| Compound | Space group | Functional | V/N [Å3/atom] |
|---|---|---|---|
| Sc1 Te4 Tl2 Y1 | #166 | r²SCAN+rVV10 | 32.6 |